According to PBEsol, RuW2N3 (R32) has a cell volume (hexagonal axes) of 359.2 Å³ and a number of atoms in the cell of 36.